Computed values

When silinaite (NaLiSi2O5·2H2O) is calculated with r²SCAN, the specific isochoric heat capacity c_v at T = 298 K is 1.08 J/g·K.

We ran r²SCAN+rVV10 on monoclinic K2CaThSe4 in P2/m and found that its specific isochoric heat capacity c_v at T = 298 K is 0.289 J/g·K.

We ran r²SCAN+rVV10 on monoclinic GePO3F in P21/c and found that its specific isochoric heat capacity c_v at T = 298 K is 0.600 J/g·K.

We ran r²SCAN+rVV10 on rhombohedral Ba3LaInSe6 in R-3c and found that its specific isochoric heat capacity c_v at T = 298 K is 0.235 J/g·K.

When rhombohedral Ba4Ta2WO12 in R3m is calculated with r²SCAN, the specific isochoric heat capacity c_v at T = 298 K is 0.295 J/g·K.

We ran r²SCAN on Na2CuScF7 in Pnma and found that its specific isochoric heat capacity c_v at T = 298 K is 0.823 J/g·K.

We ran r²SCAN on Er3NiGaS7 in P63 and found that its specific isochoric heat capacity c_v at T = 298 K is 0.320 J/g·K.

When Ba3WO6 in P-1 is calculated with r²SCAN, the specific isochoric heat capacity c_v at T = 298 K is 0.301 J/g·K.

When Na4P2S6 in C2/m is calculated with r²SCAN, the specific isochoric heat capacity c_v at T = 298 K is 0.758 J/g·K.

When monoclinic Ni5O6 in C2/m is calculated with r²SCAN+U, the specific isochoric heat capacity c_v at T = 298 K is 0.545 J/g·K.

We ran r²SCAN on hexagonal scandium trifluoride in P6/mmm and found that its specific isochoric heat capacity c_v at T = 298 K is 0.818 J/g·K.

When Cs3GaSe3 in P21/c is calculated with r²SCAN+rVV10, the specific isochoric heat capacity c_v at T = 298 K is 0.241 J/g·K.

When rhombohedral Ac2SiI2 in R-3m is calculated with r²SCAN+rVV10, the specific isochoric heat capacity c_v at T = 298 K is 0.165 J/g·K.

We ran r²SCAN+rVV10 on monoclinic FeSb2Se4 in C2/m and found that its specific isochoric heat capacity c_v at T = 298 K is 0.274 J/g·K.

We ran r²SCAN+U on triclinic MgCoGe2O6 in P-1 and found that its specific isochoric heat capacity c_v at T = 298 K is 0.558 J/g·K.

We ran r²SCAN on hexagonal SrIn2N2 in P63/mmc and found that its specific isochoric heat capacity c_v at T = 298 K is 0.311 J/g·K.

We ran r²SCAN+rVV10 on orthorhombic Ag3VSe2S2 in Cmm2 and found that its specific isochoric heat capacity c_v at T = 298 K is 0.310 J/g·K.

When Sb3O4F in P21/c is calculated with r²SCAN, the specific isochoric heat capacity c_v at T = 298 K is 0.361 J/g·K.

When PdVF6 in P-1 is calculated with r²SCAN+U, the specific isochoric heat capacity c_v at T = 298 K is 0.609 J/g·K.

When trigonal ZrGe2O6 in P-31m is calculated with r²SCAN, the specific isochoric heat capacity c_v at T = 298 K is 0.480 J/g·K.

When triclinic SrCo2(PO4)2 in P-1 is calculated with r²SCAN+U, the specific isochoric heat capacity c_v at T = 298 K is 0.560 J/g·K.